First-principles data

Calculations on Ca3Ta2O8 [I41/a, tetragonal] (at 300 K) with r²SCAN yield a phonon frequency below which 50% of the heat is carried for a grain size of 100 nm of 53 cm⁻¹ and a phonon frequency below which 90% of the heat is carried for a grain size of 100 nm of 271 cm⁻¹. With HSE, we obtain for the (331) surface of SrCaAuBi [F-43m, cubic] (top layer half a layer of Au, then Ca, from the bulk band edges) a surface ionization potential of 3.3 eV. Calculations on In6S2Se2Te5 [C2/m] (on the lattice of Sb6S2Se2Te5) with OFR2 yield an electronic density of states near the Fermi level (within about 0.4 eV) of 0.279 states/eV per atom. With GGA-PBEsol, we obtain for NaTl2AlF6 [Fm-3m, cubic] a lowest zone-center optical phonon frequency (negative if imaginary) of 51.41 cm⁻¹, a mean clamped-ion dielectric constant of 3.015, an isotropically averaged refractive index n(λ → ∞) of 1.736 and a refractive index difference ne − no of 0.000. Calculations on Sc2Ni2Si [Immm, orthorhombic] with r²SCAN yield an electronic density of states near the Fermi level (within about 0.4 eV) of 0.694 states/eV per atom. With r²SCAN+rVV10, we obtain for P4/mmm BaNb4O6(001) on P-4m2 AlGaAs2(100) [zincblende (110)] a minimum atom–atom distance between film and substrate of 2.75 Å and an interface dipole potential of -1.91 eV. Calculations on SrMg3GeN4 [Cm] with r²SCAN shifted to the HSE06 gap yield a RI (long-wavelength limit) of 2.21, a high-frequency relative permittivity of 4.88, an index of refraction at 589 nm of 2.32, a long-wavelength birefringence of 0.024, a birefringence at 589 nm of 0.041 and a photon energy at which the direct absorption coefficient reaches 1 μm⁻¹ of 2.74 eV. With r²SCAN with spin–orbit coupling, we obtain for p-type transport in Ba3SrCa2W2O12 [P1, triclinic] a maximum power factor divided by relaxation time at room temperature of 16 ×10¹⁰ W/(m K² s), a maximum power factor divided by relaxation time at 600 K of 19 ×10¹⁰ W/(m K² s) and a maximum power factor divided by relaxation time at 900 K of 20 ×10¹⁰ W/(m K² s).